Computed values

Compound; Symmetry; System; Method; Remark; Result
LiCl(100)/Si2CN4(100) stack; -; -; r²SCAN+rVV10; -; "interfacial work of separation 0.430 J/m²; smallest cross-interface atomic separation 1.94 Å; interfacial dipole energy -1.14 eV"
La2TaVO8; Cm; -; DD-r²SCANH with spin-orbit coupling; -; lowest direct band-to-band transition energy minus band gap in DD-r2SCANH 0.42 eV
Ni2CuSn; Pmmn; -; r²SCAN; -; DOS(EF) 0.51 per eV per atom
lead(II) sulfide; No. 62; -; r²SCAN + spin-orbit coupling; The undoped crystal's own electrons and holes change the coefficient by 10 μV/K or more up to 10¹⁸ per cm³ at 900 K, and the second set's often at heavier doping and lower temperature too. Those values hang on the gap, and on giving electrons and holes the same relaxation time. r2SCAN usually makes a gap too narrow. HSE06 gives these bands a gap of 1.31 eV; "undoped thermopower S at 600 K with relaxation time inversely proportional to the DOS -184 μV/K; undoped thermopower S at 900 K with relaxation time inversely proportional to the DOS -187 μV/K"
Ni8SnAs2; No. 2; -; r²SCAN; -; "PDOS(EF) of nickel 3d orbitals per eV per atom of Ni 0.60; PDOS(EF) of tin 5s orbitals per eV per atom of Sn 0.077; PDOS(EF) of tin 5p orbitals per eV per atom of Sn 0.28; PDOS(EF) of arsenic 4s orbitals per eV per atom of As 0.049; PDOS(EF) of arsenic 4p orbitals per eV per atom of As 0.23"
Zr(HPO4)2·H2O; No. 14; -; r²SCAN+rVV10; -; "avg. Bader charge (Zr) 2.83 e; avg. Bader charge (H) 0.64 e; avg. Bader charge (P) 3.90 e; avg. Bader charge (O) -1.47 e"
InAs0.875Sb0.125/Al0.4375Ga0.5625Sb heterostructure (substrate: GaAs0.3125Sb0.6875(001)); -; -; HSE06 + spin-orbit coupling; -; "CBO (Al0.4375Ga0.5625Sb − InAs0.875Sb0.125) 1.180 eV; VBO (InAs0.875Sb0.125 − Al0.4375Ga0.5625Sb) -0.308 eV; theoretical energy gap of InAs0.875Sb0.125 0.141 eV; theoretical energy gap of Al0.4375Ga0.5625Sb 1.012 eV"
CaNb2O4; No. 57; -; r²SCAN; -; E_form -2.92 eV atom⁻¹
La2SnSb; No. 63; -; r²SCAN+rVV10; -; "shear modulus G 30 GPa; tensile modulus 77 GPa"
Sr2Cu3ZnSn4; No. 115; -; r²SCAN; -; "copper 3d occupation number per atom 9.8; band center ε_3d − EF of occupied Cu states -3.15 eV; zinc 3d occupation number per atom 10; band center ε_3d − EF of occupied Zn states -7.58 eV; tin 5s occupation number per atom 1.6; band center ε_5s − EF of occupied Sn states -7.42 eV"
wurtzite-stannite Li2CdGeS4; -; -; r²SCAN; -; "elastic constant C44 15.3 GPa; elastic constant C55 16.4 GPa; elastic constant C66 15.4 GPa"
Hf2(CN2)N2; No. 164; Tm replacing Hf, in equilibrium with the phases into which the crystal would decompose; r²SCAN with HSE06 band edges; -; formation energy (charge -1, Fermi level at VBM) 2.60 eV
SrBiO2Br; No. 63; Bi-on-Sr antisite, in the growth that favours it most; r²SCAN with HSE06 band edges; further charges may be stable; ΔHf (EF = E_VBM + Eg/2) -0.42 eV
Y4Sb3Te; Pm-3m; -; r²SCAN+rVV10; -; "PDOS(EF) of yttrium 4d orbitals per eV per atom of Y 0.38; PDOS(EF) of antimony 5s orbitals per eV per atom of Sb 0.002; PDOS(EF) of antimony 5p orbitals per eV per atom of Sb 0.070; PDOS(EF) of tellurium 5s orbitals per eV per atom of Te 0.003; PDOS(EF) of tellurium 5p orbitals per eV per atom of Te 0.051"
Sr2AlRuO6; No. 225; -; r²SCAN; -; "avg. Bader charge (Sr) 1.63 e; avg. Bader charge (Al) 2.60 e; avg. Bader charge (Ru) 2.12 e; avg. Bader charge (O) -1.33 e"
Sr2CoTaO6; No. 225; (111) surface, terminated by a half layer of Co over SrO3; r²SCAN+U; -; outward shift δz of outer Co atoms with respect to mid-slab -0.42 Å
ScSbTe3; No. 62; hole transport; HSE06 + spin-orbit coupling; -; "maximum PF/τ at room temperature 6.2 ×10¹⁰ W/(m K² s); maximum PF/τ at 600 K 14 ×10¹⁰ W/(m K² s); maximum PF/τ at 900 K 20 ×10¹⁰ W/(m K² s)"
Na2CaPbBr6; No. 146; -; r²SCAN+rVV10 shifted to the HSE06 gap; -; "ordinary refractive index at 589 nm 1.94; refractive index nc at 589 nm 1.92"
Ba3Ca2Si2N6; C2/c; Si vacancy; r²SCAN with HSE06 band edges; -; "no. of unpaired electrons for defect charge +4 0.00; no. of unpaired electrons for defect charge +2 0.00; no. of unpaired electrons for defect charge +1 1; no. of unpaired electrons for defect charge 0 0.00; no. of unpaired electrons for defect charge -2 2; no. of unpaired electrons for defect charge -4 0.00"
ZnGa4As4S; No. 160; -; r²SCAN; -; "EFG tensor eigenvalue Vzz for Zn -4.10 ×10²¹ V/m²; η of the EFG at Zn 0.00; magnitude of the Zn quadrupole coupling constant 12.1 MHz; position of the highest-frequency peak in the zinc NQR spectrum 3.63 MHz; EFG tensor eigenvalue Vzz for S 2.98 ×10²¹ V/m²; η of the EFG at S 0.00"
SrBi3Fe3TiO12; No. 146; -; r²SCAN+U; -; "magnitude of the Ti quadrupole coupling constant 11.7 MHz; position of the highest-frequency peak in the titanium NQR spectrum 2.50 MHz"
MgY2O4; No. 74; -; GGA-PBEsol; -; total (electronic + ionic) dielectric constant 13.5
CaPb2Br5Cl; Cm; -; rVV10; -; E_form -1.61 eV atom⁻¹
TiCo6As4; No. 187; -; r²SCAN + spin-orbit coupling; -; "MCA constant -0.37 MJ/m³; magnetocrystalline anisotropy energy -0.046 meV per magnetic atom; spin-only magnetisation 0.41 T"